DFT results

Compound; Space group; Method; Result
GaAlAsBi; P3m1, #156; DFT-LDA; "unit-cell volume 105.0 Å³; number of atoms in the cell 4"
B33 ZrPd; -; r²SCAN; "unit-cell volume (8 atoms) 152.2 Å³; volume per atom 19.02 Å³"
WMoN2; P-3m1, #164; PET-OMat-S (machine-learned potential); "unit cell volume 40.49 Å³; number of formula units Z 1"
MgHgS2; R3m; r²SCAN; "conventional cell volume (hexagonal axes) 291.6 Å³; number of formula units Z 3"
NiAlP; F-43m, #216; HISS; "cell volume V 156.5 Å³; number of atoms in the cell 12; volume per atom 13.04 Å³"
Xe; P63/mmc, #194; rVV10; "cell volume V 108.9 Å³; number of atoms in the cell 2"
HfTi2Ga; P-3m1, #164; r²SCAN; "cell volume 421.7 Å³; number of atoms in the cell 24; volume per atom 17.57 Å³"
CuCrHfS4; P21/m, #11; r²SCAN; "volume of the unit cell 271.6 Å³; number of formula units Z 2"
W3Ag2; Fmmm; GGA-PBEsol; cell volume V (20 atoms) 321.1 Å³
RhCo; R-3m, #166; GGA-PBEsol; conventional cell volume (hexagonal axes, 6 atoms) 73.36 Å³
BeF2; P42/mmc, #131; GGA-PBE; "cell volume V 370.1 Å³; number of atoms in the cell 18"
ZnSnO2; P4mm; vdW-DF-cx; "cell volume V 65.69 Å³; number of formula units Z 1"
AgPd3Au2Sn8; Pm, #6; GGA-PBEsol; unit cell volume (Z = 1) 308.2 Å³
ordered CdS0.6Se0.4; I-4m2, #119; GGA-PBEsol; volume of the conventional unit cell (20 atoms) 520.3 Å³
LuGa2AlO6; R3, #146; revPBE; unit cell volume (hexagonal axes, 30 atoms) 324.8 Å³
MoReSe4; Cm, #8; PBE+D3(BJ); cell volume (Z = 2) 234.6 Å³
LuAgGe; P-62m; r²SCAN; "unit-cell volume 176.4 Å³; number of formula units Z 3"
Sc2AgCu2; I4/mmm, #139; GGA-PBEsol; cell volume (Z = 2) 164.9 Å³
Cu4SnPbS4Se2; Cm, #8; PET-MAD-S 1.6 (machine-learned potential); "unit cell volume (24 atoms) 517.6 Å³; volume per atom 21.57 Å³"
Li2Ni3GeO6; P2/m; r²SCAN+U; cell volume (Z = 1) 108.4 Å³
Ni5As; C2/m, #12; r²SCAN+rVV10; unit-cell volume (Z = 4) 261.5 Å³
Ta2ZrSi3C6; P3m1, #156; r²SCAN+D3(BJ); "volume of the conventional unit cell 149.5 Å³; number of atoms in the cell 12"
Ge7SiC8; P3m1, #156; optB88-vdW; "volume of the conventional unit cell 212.7 Å³; number of formula units Z 1"
SbNbTe4; P-6m2, #187; DFT-LDA; "unit cell volume 161.6 Å³; number of formula units Z 1; volume per atom 26.94 Å³"